r2SCAN+rVV10 gives RbLi(NH2)2 (Pnma) a heat capacity C_v at 50 K of 25.6 J/(mol K), a heat capacity C_v at 100 K of 55.2 J/(mol K), a heat capacity C_v at 200 K of 96.8 J/(mol K), a heat capacity C_v at 298 K of 118.4 J/(mol K), a heat capacity C_v at 600 K of 146.4 J/(mol K) and a heat capacity C_v at 1000 K of 163.2 J/(mol K).

PBEsol+DMFT predicts that a (1 0 0)-oriented surface of orthorhombic RhVAs (Pnma) (t_film = 12.1 Å) has a Sommerfeld constant of 9.309 mJ/(mol K²).

PBEsol+DMFT gives tetragonal Cu5Rh4 (I4/mmm) a Sommerfeld constant of 31.986 mJ/(mol K²).

r2SCAN gives Ti4SnC2Te (P-6m2) an energy above the convex hull of 82 meV atom⁻¹, an E_coh per atom of 5.73 eV per atom, a DOS at the Fermi level of 0.47 per eV per atom, a γ_band of 8.80 mJ/(mol K²), a crystallographic density D_x of 6.37 g/cm³ and a formation energy E_f calculated with spin–orbit coupling (SOC) of -0.791 eV per atom.

r2SCAN predicts that tetragonal TaTiCu6S8 (P-4m2) has an energy above the convex hull of 12 meV atom⁻¹, an E_coh per atom of 4.46 eV per atom, a DOS at the Fermi level of 0.64 per eV per atom, a γ_band of 24.2 mJ/(mol K²), a crystallographic density D_x of 4.37 g/cm³ and a formation energy E_f calculated with spin–orbit coupling (SOC) of -0.731 eV per atom.

r2SCAN gives Ca2Co2Ge2N (C2/m) an energy above the convex hull of 18 meV atom⁻¹, an E_coh per atom of 4.32 eV per atom, a DOS at the Fermi level of 0.45 per eV per atom, a γ_band of 7.42 mJ/(mol K²) and a crystallographic density D_x of 5.19 g/cm³.

r2SCAN predicts that triclinic Mn9NbTa2 (P1) has an E_coh per atom of 4.29 eV per atom, a DOS at the Fermi level of 0.77 per eV per atom, a γ_band of 21.7 mJ/(mol K²), a crystallographic density D_x of 9.34 g/cm³ and a formation energy E_f calculated with spin–orbit coupling (SOC) of -0.010 eV per atom.

PBEsol+DMFT predicts that TaW2MoAs4 (Pmm2) (on the lattice of TaW2MoP4) has a Sommerfeld constant of 9.608 mJ/(mol K²).

PBEsol+DMFT gives trigonal Ti2TaSi3C6 (P3m1) a Sommerfeld constant of 9.94 mJ/(mol K²).

r2SCAN predicts that orthorhombic SnMgBa (Pnma) has a heat capacity C_v at 50 K of 35.7 J/(mol K), a heat capacity C_v at 100 K of 58.2 J/(mol K), a heat capacity C_v at 200 K of 69.6 J/(mol K), a heat capacity C_v at 298 K of 72.3 J/(mol K), a heat capacity C_v at 600 K of 74.1 J/(mol K) and a heat capacity C_v at 1000 K of 74.7 J/(mol K).

r2SCAN+rVV10 predicts that orthorhombic NbSr3As4 (Pnma) has an energy above the convex hull of 89 meV atom⁻¹, an E_coh per atom of 4.19 eV per atom, a DOS at the Fermi level of 0.11 per eV per atom, a γ_band of 2.00 mJ/(mol K²) and a crystallographic density D_x of 4.87 g/cm³.

r2SCAN predicts that rhombohedral Ga3InPd4 (R3) has an energy above the convex hull of 24 meV atom⁻¹, an E_coh per atom of 4.03 eV per atom, a DOS at the Fermi level of 0.28 per eV per atom, a γ_band of 5.20 mJ/(mol K²) and a crystallographic density D_x of 9.98 g/cm³.